First-principles data

palladium(111)/ruthenium monosilicide (110); r2SCAN+rVV10; interface spacing 2.01 angstrom